DFT results

When monoclinic Co₂La₈Ca in C2/m, No. 12 is calculated with r2SCAN, the unit-cell volume (22 atoms) is 717.0 Å³.